First-principles data

LaSb3O9 (No. 63) was studied in r2SCAN, where its elastic constant (C11) equals 312 GPa, its elastic constant (C12) equals 65.5 GPa, its elastic constant (C13) equals 59.6 GPa, its elastic constant (C22) equals 270 GPa, its elastic constant (C23) equals 101 GPa and its elastic constant (C33) equals 318 GPa.